Calculated properties

## tetragonal Ca2SeO (P4/mmm)
DFT-PBEsol results
remark: doubtful: the cell and its end members may not have kept one structure
mixing enthalpy with respect to Fm-3m CaO and Fm-3m CaSe: 411.4 meV atom⁻¹